Task: estimate the hybrid DFT (HSE06) result for KTeF5 [Pbcm].
Answer: optical dielectric constant 2.07, refractive index (RI) 1.44, double refraction 0.029, electronic zero-frequency reflectivity R(0) 0.032 and electronic dipole polarizability 7.62 Å³ per formula unit

Q: What does DFT (r2SCAN) give for SrCaGe [Pnma]?
A: The optical dielectric constant is 12.4, the ionic dielectric constant ε_ion is 12.0, the refractive index (RI) is 3.52, the double refraction is 0.058, the electronic zero-frequency reflectivity R(0) is 0.311 and the electronic dipole polarizability is 17.3 Å³ per formula unit.

Task: estimate the r2SCAN+U result for delafossite CuScO2 [R-3m].
Answer: optical dielectric constant 5.02, frequency of the softest optical mode at the Brillouin-zone center 133 cm⁻¹, highest Γ-point phonon frequency including LO–TO splitting 747 cm⁻¹, lowest polar phonon frequency 133 cm⁻¹ and birefringence in the static limit 1.04

Q: What does hybrid DFT (HSE06) give for Mg2CoF6 [R3]?
A: The optical dielectric constant is 1.99, the refractive index (RI) is 1.41, the double refraction is 0.019, the electronic zero-frequency reflectivity R(0) is 0.029 and the electronic dipole polarizability is 6.40 Å³ per formula unit.